Compound & Space group & Method & Spin magnetisation [T] \\
\hline
Fe$_{8}$Ni & I4/mmm & r²SCAN with spin–orbit coupling & 2.49 \\